Computed values

Within r²SCAN + spin-orbit coupling, electrons in Ca2RuH6 (space group Fm-3m) is found to have a highest power factor over relaxation time (300 K) of 10 ×10¹⁰ W/(m K² s), a highest power factor over relaxation time (600 K) of 28 ×10¹⁰ W/(m K² s) and a highest power factor over relaxation time (900 K) of 47 ×10¹⁰ W/(m K² s).